formula & space group & case & theory & remark & result \\
\hline
K$_{3}$Ce$_{2}$AcSe$_{6}$ & #12 & - & r²SCAN+rVV10 & - & energy above hull 4 meV/atom; cohesive energy 4.67 eV/atom; density 4.74 g/cm³; formation energy with spin-orbit coupling -2.045 eV/atom \\
Cs$_{3}$InBi$_{2}$ & #72 & - & r²SCAN+rVV10 & - & density 5.33 g/cm³; cohesive energy 2.21 eV/atom \\
TiNi3Cu2 & P4/mmm & - & r²SCAN & - & volume 11.6 Å³ per atom \\
Sr$_{2}$InGa$_{2}$ & #12 & - & r²SCAN & - & nearest neighbours (Ga–Ga) 2.65 Å; nearest neighbours (In–Ga) 2.84 Å; nearest neighbours (Sr–Ga) 3.30 Å \\
MgTeO$_{4}$ & #13 & nitrogen replacing oxygen ($\mathrm{N_{O}}$), 4g site at (0.28, 0.4, 0.07) & r²SCAN with HSE06 band edges & further charges may be stable & emission width at 300 K (hole capture at charge -1) 0.66 eV \\
HfCoRu$_{2}$C & #123 & - & r²SCAN & - & quadrupole coupling size (Co) 20.7 MHz; highest NQR line (Co) 4.44 MHz; field gradient Vzz (Ru) -4.49 ×10²¹ V/m²; field gradient's asymmetry (Ru) 0.52; quadrupole coupling size (Ru) 50.0 MHz; highest NQR line (Ru) 14.3 MHz \\
Li2Mg2RuPdSn2 & P-4m2 & - & r²SCAN & - & electrons per atom (filled shells, Ru 4d) 7.9; band centre from the Fermi level (filled shells, Ru 4d) -1.80 eV; electrons per atom (filled shells, Pd 4d) 9.5; band centre from the Fermi level (filled shells, Pd 4d) -3.45 eV; electrons per atom (filled shells, Sn 5s) 1.4; band centre from the Fermi level (filled shells, Sn 5s) -8.08 eV \\
Fe$_{3}$Pd$_{4}$Pt & #51 & - & r²SCAN & - & energy of formation -0.15 eV per atom \\
Li$_{4}$Sm$_{3}$Ge$_{4}$ & #71 & - & r²SCAN & - & rms displacement at 298 K (Li, a) 0.109 Å; rms displacement at 298 K (Li, b) 0.111 Å; rms displacement at 298 K (Li, c) 0.117 Å; rms displacement at 298 K (Sm, a) 0.078 Å; rms displacement at 298 K (Sm, b) 0.090 Å; rms displacement at 298 K (Sm, c) 0.078 Å \\
NaMg2AlSe4 & I-42m & - & GGA-PBEsol & doubtful & hole mass (harmonic mean over directions) 0.529 m_e \\
K$_{2}$SnAs$_{2}$S$_{6}$ & #147 & - & r²SCAN+rVV10 & - & rms displacement at 298 K (S, c) 0.137 Å; rms displacement at 298 K (S, perpendicular to c) 0.138 Å \\
LiMnTiO$_{4}$ & #152 & - & r²SCAN+U & - & density 3.89 g/cm³; energy above competing phases 32 meV/atom \\
CoRh$_{4}$Ga$_{5}$ & #123 & - & r²SCAN & - & magnetisation 0.096 T; spin polarisation at Fermi level 17 % \\
Ta$_{2}$MoRh & #225 & - & r²SCAN & - & electron phonon coupling lambda 0.76; three lowest branches share of lambda 44 %; superconducting temperature 5.3 K; superconducting temperature anisotropic 6.1 K; superconducting temperature by McMillan's formula 5.6 K; superconducting temperature by Allen and Dynes formula 5.8 K \\
Sc3Cu2Ag & P4/mmm & - & r²SCAN & - & mean Bader basin volume (Sc) 11.8 Å³; mean Bader basin volume (Cu) 22.8 Å³; mean Bader basin volume (Ag) 26.5 Å³ \\
Mg(NO$_{3}$)$_{2}$·2H$_{2}$O & #14 & free carriers (electrons) & HSE06 with spin–orbit coupling & - & Seebeck coefficient at 300 K (doping 1e+18 per cm³) -683 μV/K; Seebeck coefficient at 300 K (doping 1e+19 per cm³) -485 μV/K; Seebeck coefficient at 300 K (doping 1e+20 per cm³) -290 μV/K; Seebeck coefficient at 300 K (doping 1e+21 per cm³) -116 μV/K \\